Task: estimate the r2SCAN result for kesterite Cu₂ZnGeTe₄ (biaxial ε_∥ = -0.5%, (001) plane).
Answer: lowest optical phonon frequency at Γ (imaginary shown as negative) 56.30 1/cm

Task: estimate the PBEsol result for MgRhPdGa (space group F-43m, #216).
Answer: lowest optical phonon frequency at Γ (imaginary shown as negative) 153.2 1/cm

Task: estimate the r²SCAN+D3(BJ) result for TlIn3H4Se4 (space group P1) (remark: doubtful: the result may have an error that comes from the set-up or the analysis).
Answer: lowest optical phonon frequency at Γ (imaginary shown as negative) -60.29 1/cm

Q: What does rev-vdW-DF2 give for Re2S2SeTe (space group P3m1)?
A: The lowest optical phonon frequency at Γ (imaginary shown as negative) is 13.94 1/cm.

Q: What does rVV10 give for Bi₄S₃ (space group R-3m, #166)?
A: The lowest optical phonon frequency at Γ (imaginary shown as negative) is 15.65 1/cm.

Task: estimate the r²SCAN+D4 result for Mg₂In₃GaO₈ (space group R-3m, #166) (biaxial ε_∥ = -3.6%, (11-20) plane).
Answer: lowest optical phonon frequency at Γ (imaginary shown as negative) 82.33 1/cm, orientationally averaged electronic relative permittivity ε_r,∞ 3.598 and zero-frequency electronic refractive index (directional average) 1.897

Q: What does r2SCAN give for CaZnHgF6 (space group Imm2)?
A: The lowest optical phonon frequency at Γ (imaginary shown as negative) is -49.50 1/cm, the orientationally averaged electronic relative permittivity ε_r,∞ is 2.711 and the zero-frequency electronic refractive index (directional average) is 1.646.

Task: estimate the r2SCAN result for Sr₃InO (space group Pm-3m, #221) (biaxial ε_∥ = +1%, (001) plane).
Answer: lowest optical phonon frequency at Γ (imaginary shown as negative) 83.15 1/cm, ab-plane electron-phonon resistivity at 300 K 68.52 μΩ cm, phonon-limited electrical resistivity ρ_c at 300 K 63.47 μΩ cm, dimensionless electron–phonon coupling λ_el-ph 0.444 and 300 K electron mean free path 4.326 nm